DFT results

Fe2P (P-62m) by DFT (r2SCAN) => total magnetic moment 3.14 μB per formula unit
tetragonal YAcNb2O8 (I-4) by r2SCAN+rVV10 => total magnetic moment 0.00 μB per formula unit
MnP-type WP (Pnma) by DFT (r2SCAN) => total magnetic moment 0.00 μB per formula unit
monoclinic U2Ta3Si4 (P21/c) by DFT-PBE => total magnetic moment 4.48 μB per formula unit
hexagonal MoVS4 (P-6m2) by DFT-PBE => total magnetic moment 0.78 μB per formula unit
monoclinic Li3Nb4O8 (P2/m) by DFT (r2SCAN) => total magnetic moment 0.00 μB per formula unit
monoclinic Mn4PSbAs2 (Cm) by DFT (r2SCAN) (remark: doubtful: this method may have relaxed the cell to another structure than the given one; another spin order may be lower) => total magnetic moment 14.43 μB per formula unit
orthorhombic Ta3N5 (Cmcm) by hybrid DFT (HSE06) => total magnetic moment 0.00 μB per formula unit
trigonal ZrTaV2Se6 (P-3c1) by r2SCAN+rVV10 => total magnetic moment 0.00 μB per formula unit
monoclinic Pd2Ni (C2/m) by TASK => total magnetic moment 1.51 μB per formula unit
HgV2O6 (C2/m) by DFT-PBEsol => total magnetic moment 0.00 μB per formula unit
L10 NiFe (P4/mmm) by DFT-PBE => total magnetic moment 3.27 μB per formula unit
Nb3Co8Al (R3m) by DFT (r2SCAN) => total magnetic moment 13.01 μB per formula unit
RbKGe2Cl6 (R3) by r2SCAN+rVV10 => total magnetic moment 0.00 μB per formula unit
RuNiSi (P4/nmm) by AM05+SOC (remark: another spin order may be lower) => total magnetic moment 0.68 μB per formula unit
tetragonal BiSc2O2 (I4/mmm) by r2SCAN+rVV10 => total magnetic moment 0.00 μB per formula unit
monoclinic BiTeSe4 (P2/m) by rev-vdW-DF2 => total magnetic moment 0.00 μB per formula unit
monoclinic GeNb2O6 (C2/c) by hybrid DFT (HSE06) => total magnetic moment 0.00 μB per formula unit
RbSr2Nb3O10 (P4/mmm) by hybrid DFT (HSE06) => total magnetic moment 0.00 μB per formula unit
orthorhombic Hf2Co2Sn (Cmmm) by DFT (r2SCAN) => total magnetic moment 0.00 μB per formula unit
monoclinic WTeSe (C2/m) by HSE06+D3 => total magnetic moment 0.00 μB per formula unit
Ni9AuSn2 (P4/mmm) by DFT-PBEsol (remark: another spin order may be lower) => total magnetic moment 1.61 μB per formula unit
Tl3GaSb4 (P-43m) by DFT (r2SCAN) => total magnetic moment 0.00 μB per formula unit
tetragonal Sc6Rh8Hg3 (P4/mmm) by DFT (r2SCAN) => total magnetic moment 0.00 μB per formula unit
rhombohedral BaPt (R-3m) by r2SCAN+rVV10 => total magnetic moment 0.00 μB per formula unit
tetragonal PtBi2 (I4/mmm) by DFT-PBE => total magnetic moment 0.00 μB per formula unit
tetragonal NbAg2Cu (P4/mmm) by DFT (LDA) (remark: doubtful: a missing or small moment may come from starting with too little spin, or none) => total magnetic moment 0.00 μB per formula unit
tetragonal MnGaGe (P4/nmm) by r2SCAN+rVV10 => total magnetic moment 0.00 μB per formula unit
orthorhombic Ti2NbVO8 (Pmmm) by hybrid DFT (HSE06) (remark: another spin order may be lower) => total magnetic moment 1.89 μB per formula unit
cubic Sc16Cu32Ga15As (Im-3m) by DFT (r2SCAN) => total magnetic moment 0.00 μB per formula unit
FeCo2Ni2 (I4/mmm) by DFT-PBEsol => total magnetic moment 7.17 μB per formula unit
tetragonal Cs3FeO4 (P-42m) by r2SCAN+U => total magnetic moment 0.00 μB per formula unit